First-principles data

WC predicts that Ti2ZrSnO8 [I-4] has a volume of the conventional unit cell of 258.8 Å³ and a number of atoms in the cell of 24.

r2SCAN predicts that Ag4CrSn3Te8 [R-3m] has a volume of the conventional unit cell (hexagonal axes) of 1293 Å³ and a number of atoms in the cell of 48.

HSE06 gives ZrSnO4 [Cmmm] a volume of the conventional unit cell of 149.1 Å³ and a number of formula units Z of 2.

PBEsol predicts that TaTiRu2 [Pmma] has a volume of the conventional unit cell of 120.2 Å³ and a number of formula units Z of 2.

r2SCAN predicts that K2LiRuH6 [P-3m1] has a volume of the conventional unit cell of 143.1 Å³, a number of atoms in the cell of 10 and a volume per atom of 14.31 Å³.

PET-OMat-S (machine-learned potential) gives CoNiSnSi [P4mm] a volume of the conventional unit cell (4 atoms) of 56.31 Å³.

r2SCAN gives ScHf2N [R-3m] a volume of the conventional unit cell (hexagonal axes) of 1423 Å³ and a number of formula units Z of 21.

PBEsol predicts that NbVCo2Si2 [Pmn21] has a volume of the conventional unit cell of 148.6 Å³ and a number of atoms in the cell of 12.

r2SCAN+rVV10 gives RbAg2SbS4 [P3221] a volume of the conventional unit cell of 630.0 Å³ and a number of atoms in the cell of 24.

r2SCAN gives PtAg2Au6 [C2/m] a volume of the conventional unit cell (Z = 2) of 308.7 Å³ and a volume per atom of 17.15 Å³.

RPBE gives ScAlN2 [P4/nmm] a volume of the conventional unit cell of 82.94 Å³ and a number of formula units Z of 2.

HSE06 predicts that orthorhombic strontium tin oxide [Pnma] has a volume of the conventional unit cell of 263.8 Å³ and a number of formula units Z of 4.

r2SCAN gives Ta3Mo2CN4 [P3m1] a volume of the conventional unit cell (10 atoms) of 105.9 Å³.

r2SCAN gives Y4C5 [Pbam] a volume of the conventional unit cell of 289.6 Å³ and a number of atoms in the cell of 18.

r2SCAN+SOC predicts that AgLaZnIn2 [I-4m2] has a volume of the conventional unit cell (Z = 2) of 239.3 Å³.

PBEsol predicts that ordered PrMn2Si1.5Ge0.5 [Amm2] has a volume of the conventional unit cell of 314.8 Å³, a number of atoms in the cell of 20 and a volume per atom of 15.74 Å³.

r2SCAN gives monoclinic neodymium aluminium borate [C2/c] a volume of the conventional unit cell (80 atoms) of 736.8 Å³.

r2SCAN gives DyFe2SiC [Cmcm] a volume of the conventional unit cell (20 atoms) of 270.0 Å³.

r2SCAN gives Mn4RuB2P [I4/mcm] a volume of the conventional unit cell (32 atoms) of 341.4 Å³.

LDA gives HfZrSn [I4mm] a volume of the conventional unit cell of 126.1 Å³ and a number of formula units Z of 2.

N12 gives Sc6Zn5In [Cmmm] a volume of the conventional unit cell of 452.4 Å³ and a number of formula units Z of 2.

PBEsol predicts that InAlN2 [R-3m] has a volume of the conventional unit cell (hexagonal axes, 12 atoms) of 125.1 Å³.

PET-MAD-S 1.6 (machine-learned potential) gives TaVS5 [I4mm] a volume of the conventional unit cell of 442.3 Å³ and a number of atoms in the cell of 14.

r2SCAN+SOC predicts that KLiRbIrH6 [F-43m] has a volume of the conventional unit cell of 567.8 Å³, a number of formula units Z of 4 and a volume per atom of 14.19 Å³.